MnIr3Al2 (P4/mmm); r²SCAN; bulk modulus: 238 GPa
Gd3CuO6 (P-1); r2SCAN+U; bulk modulus: 137 GPa
Dy2O2Te (I4/mmm); r²SCAN; bulk modulus: 89 GPa
ZrNiRu2B (P4/mmm); r²SCAN; bulk modulus: 233 GPa
MgMn2WO6 (P2_1/c); r2SCAN+U; bulk modulus: 161 GPa
C8H13CdCl2N5O4 (P-1); r2SCAN+rVV10; bulk modulus: 22 GPa
Er2OsAl3 (P63/mmc); r²SCAN; bulk modulus: 118 GPa
MgV4O10 (P-1); r2SCAN+U; bulk modulus: 68 GPa
Y3Ru2Ga (P4/mmm); PBEsol; bulk modulus: 100 GPa
Nb3Pt2 (I4/mmm); PET-MAD-S 1.6 (machine-learned potential); bulk modulus: 171 GPa
Ba2AgGa3 (Fmmm); r²SCAN; bulk modulus: 39 GPa
AcPbGe (Cmcm); r²SCAN; bulk modulus: 54 GPa